Computed values

1. Rb2LaYSe4 in P2/m: r²SCAN+rVV10 energy above hull 9 meV/atom, cohesive energy 4.69 eV/atom, density 4.65 g/cm³
2. CoMg30O32Zn in P4/mmm, no. 123: r²SCAN+U energy above hull 3 meV/atom, density 3.80 g/cm³
3. CMgN2 in Pnma, no. 62: r²SCAN energy above hull 30 meV/atom, cohesive energy 5.45 eV/atom, density 2.53 g/cm³
4. Nd2Cu(SO4)2(TeO3)2 in P-1: r²SCAN+U (remark: 4f levels left out) energy above hull 0.0 meV/atom, density 5.00 g/cm³, net moment without 4f moments 0.00 μB per formula unit, formation energy with spin-orbit coupling -2.061 eV/atom
5. Mn3FeCr8O16 in Cm: r²SCAN+U energy above hull 0.0 meV/atom, density 4.94 g/cm³
6. AgCl7Sn3 in P2_1, no. 4: r²SCAN+rVV10 energy above hull 45 meV/atom, cohesive energy 3.14 eV/atom, density 3.82 g/cm³, formation energy with spin-orbit coupling -1.066 eV/atom
7. B2Se6Sr in Cmc2_1, no. 36: r²SCAN+rVV10 energy above hull 17 meV/atom, cohesive energy 4.05 eV/atom, density 4.39 g/cm³
8. WSCl4 in P-1: r²SCAN+U+rVV10 energy above hull 42 meV/atom, density 3.86 g/cm³ [experimental value: density 3.76 g/cm³ (single crystal, X-ray density, X-ray diffraction)]
9. K2NdO15P5 in Cc, no. 9: r²SCAN (remark: 4f levels left out) energy above hull 5 meV/atom, density 3.16 g/cm³
10. MnO4Sr in P2_1/c, no. 14: r²SCAN+U energy above hull 110 meV/atom, density 4.02 g/cm³
11. La2NbO10RbTi2 in P4mm, no. 99: r²SCAN energy above hull 18 meV/atom, cohesive energy 6.64 eV/atom, density 5.21 g/cm³
12. Br7RbSb2 in P-1, no. 2: r²SCAN+rVV10 energy above hull 0.0 meV/atom, cohesive energy 2.64 eV/atom, density 4.30 g/cm³, formation energy with spin-orbit coupling -0.948 eV/atom
13. HfK2S6Sc2 in C2/m, no. 12: r²SCAN energy above hull 0.0 meV/atom, cohesive energy 5.09 eV/atom, density 3.30 g/cm³, formation energy with spin-orbit coupling -2.010 eV/atom
14. BiO6PdSb in P-31c, no. 163: r²SCAN energy above hull 0.0 meV/atom, cohesive energy 4.05 eV/atom, density 7.46 g/cm³, formation energy with spin-orbit coupling -1.099 eV/atom
15. GeK2SSe2 in P-1, no. 2: r²SCAN+rVV10 energy above hull 0.0 meV/atom, cohesive energy 3.44 eV/atom, density 3.16 g/cm³
16. DyFr2I6Li in Fm-3m, no. 225: r²SCAN+rVV10 (remark: 4f levels left out) energy above hull 0.0 meV/atom, density 5.44 g/cm³, formation energy with spin-orbit coupling -1.636 eV/atom
17. B2Ba2CoO6 in C2/m, no. 12: r²SCAN+U energy above hull 0.0 meV/atom, density 5.09 g/cm³
18. CrCuF6Li in C2/c, no. 15: r²SCAN+U energy above hull 15 meV/atom, density 4.15 g/cm³
19. Cu6NbS8Ta in P-4m2, no. 115: r²SCAN energy above hull 0.0 meV/atom, cohesive energy 4.56 eV/atom, density 4.58 g/cm³, formation energy with spin-orbit coupling -0.717 eV/atom, cohesive energy with spin-orbit coupling 4.51 eV/atom
20. BrCl6K2Re in P1, no. 1: r²SCAN+rVV10 energy above hull 128 meV/atom, cohesive energy 3.26 eV/atom, density 2.86 g/cm³, formation energy with spin-orbit coupling -1.339 eV/atom
21. Cl2I2Rb6Se in C2/m, no. 12: r²SCAN+rVV10 energy above hull 63 meV/atom, cohesive energy 2.93 eV/atom, density 2.98 g/cm³, formation energy with spin-orbit coupling -1.728 eV/atom
22. Ag2Cs2S4Th in C2/m, no. 12: r²SCAN+rVV10 energy above hull 0.0 meV/atom, cohesive energy 4.35 eV/atom, density 5.62 g/cm³, formation energy with spin-orbit coupling -1.401 eV/atom
23. La2(CN2)3 in R-3c: r²SCAN energy above hull 47 meV/atom, cohesive energy 6.28 eV/atom, density 3.10 g/cm³
24. CsVF5 in C2/c: r²SCAN+U energy above hull 47 meV/atom, density 3.53 g/cm³
25. Ce2Cl2Si in R-3m, no. 166: r²SCAN+rVV10 energy above hull 19 meV/atom, cohesive energy 5.01 eV/atom, density 4.27 g/cm³
26. AuBaLaSe3 in P2_1/m, no. 11: r²SCAN+rVV10 energy above hull 53 meV/atom, cohesive energy 4.83 eV/atom, density 6.65 g/cm³, formation energy with spin-orbit coupling -1.762 eV/atom
27. Na2O9P2U in Pna2_1, no. 33: r²SCAN energy above hull 0.0 meV/atom, cohesive energy 5.56 eV/atom, density 4.33 g/cm³, formation energy with spin-orbit coupling -2.712 eV/atom
28. AgGaMo2O8 in P-3m1, no. 164: r²SCAN energy above hull 26 meV/atom, cohesive energy 5.14 eV/atom, density 4.72 g/cm³
29. FK3MoO4 in Pnma, no. 62: r²SCAN energy above hull 0.0 meV/atom, cohesive energy 4.70 eV/atom, density 2.78 g/cm³
30. C15H13NiS4 in P-1: r²SCAN+rVV10 energy above hull 204 meV/atom, cohesive energy 4.91 eV/atom, density 1.78 g/cm³
31. Cr2O8P2Zn in C2/c, no. 15: r²SCAN+U energy above hull 96 meV/atom, density 3.77 g/cm³
32. PuS6Sb2Tl3 in P-1, no. 2: r²SCAN+rVV10 energy above hull 23 meV/atom, cohesive energy 3.66 eV/atom, density 6.73 g/cm³, formation energy with spin-orbit coupling -0.712 eV/atom